Computed values

We ran a thermal average over PBEsol's bands (fitted to HSE06's, with spin-orbit coupling) on aluminum antimonide and found that its hole transport effective mass m*σ from HSE06 bands is 0.391 m_0.